compound, space group, theory, result
tetragonal Cd1 Cl2 F2 K2, P4/mmm, SevenNet-l3i5+D3(BJ) (machine-learned potential), cell volume 178.4 Å³; number of formula units Z 1
monoclinic Au6 Ga2 Sb1, C2/m, DFT-r2SCAN, cell volume 348.8 Å³; number of formula units Z 2
tetragonal Co1 Ni2 Pd1, I-4m2, DFT-PBEsol, cell volume 92.22 Å³; number of formula units Z 2
Ag2ScInS4, I-4, DFT-PBEsol, cell volume 376.4 Å³; number of formula units Z 2
monoclinic Ag3 Cu1 Ni1, Cm, DFT-HSE06, cell volume (Z = 2) 150.9 Å³
half-Heusler VFeSb, -, WC, cell volume (Z = 4) 188.2 Å³
tetragonal In1 N1 Sc2 Y1, P4/mmm, DFT-r2SCAN, cell volume (5 atoms) 96.64 Å³
tetragonal Cd4 Cs1 P3, P4/mmm, DFT-PBEsol, cell volume (Z = 1) 201.8 Å³
tetragonal SrC2, I4/mmm, DFT-PBEsol, cell volume 110.9 Å³; number of formula units Z 2; volume per atom 18.49 Å³
trigonal As2 Mg2 Zn1, P3m1, r2SCAN+rVV10, cell volume (5 atoms) 98.70 Å³
orthorhombic ordered Ba₀.₅Sr₀.₅MgAg, Fmm2, DFT-r2SCAN, cell volume (24 atoms) 721.5 Å³
orthorhombic Co1 Fe2, Cmcm, DFT-r2SCAN, cell volume 137.9 Å³; number of atoms in the cell 12
V2Mo, I4/mmm, DFT-r2SCAN, cell volume (6 atoms) 83.64 Å³
triclinic Bi2 Na4 O5, P-1, DFT-r2SCAN, cell volume 343.6 Å³; number of formula units Z 2
orthorhombic Ge2 Ir1 Pt1, Pmc2₁, PET-OMAD-S (machine-learned potential), cell volume (Z = 2) 125.8 Å³
orthorhombic Nb5 Te1, Cmmm, DFT-r2SCAN, cell volume (Z = 2) 222.0 Å³